We ran r²SCAN on Co₅MnCr₂ (I4/mmm, No. 139) and found that its field gradient Vzz (Cr) is -3.05 ×10²¹ V/m², its field gradient's asymmetry (Cr) is 0.00, its quadrupole coupling size (Cr) is 11.1 MHz, its highest NQR line (Cr) is 5.53 MHz, its field gradient Vzz (Mn) is 0.34 ×10²¹ V/m² and its field gradient's asymmetry (Mn) is 0.00.
When Cr3Si-type OsNb₃ is calculated with r²SCAN, the field gradient Vzz (Nb) is 11.6 ×10²¹ V/m², the field gradient's asymmetry (Nb) is 0.00, the quadrupole coupling size (Nb) is 90.0 MHz, the highest NQR line (Nb) is 15.0 MHz and the field gradient Vzz (Os) is 0.00 ×10²¹ V/m².
When Pt₂NiCo₅ (Pbam, No. 55) is calculated with r²SCAN, the field gradient Vzz (Ni) is 2.51 ×10²¹ V/m², the quadrupole coupling size (Ni) is 9.82 MHz and the highest NQR line (Ni) is 4.97 MHz.
When Ba8AgAs5 (I-4) is calculated with r²SCAN+rVV10, the field gradient Vzz (Ag) is -0.117 ×10²¹ V/m² and the field gradient's asymmetry (Ag) is 0.00.
We ran r²SCAN on Zn₂Zr₂Sc (Cmcm, No. 63) and found that its field gradient Vzz (Sc) is -1.87 ×10²¹ V/m², its field gradient's asymmetry (Sc) is 0.57, its quadrupole coupling size (Sc) is 9.93 MHz and its highest NQR line (Sc) is 2.06 MHz.
We ran r²SCAN on Ag4Au2Ga (Cmmm) and found that its field gradient Vzz (Ga) is 6.15 ×10²¹ V/m², its field gradient's asymmetry (Ga) is 0.21, its quadrupole coupling size (Ga) is 25.4 MHz and its highest NQR line (Ga) is 12.8 MHz.
We ran r²SCAN on spinel In₅AgS₈ and found that its field gradient Vzz (Ag) is 0.00 ×10²¹ V/m².
When Co₃La₂Si₅ (Ibam, No. 72) is calculated with r²SCAN, the field gradient Vzz (La) is 4.20 ×10²¹ V/m², the field gradient's asymmetry (La) is 0.35, the quadrupole coupling size (La) is 20.9 MHz and the highest NQR line (La) is 4.43 MHz.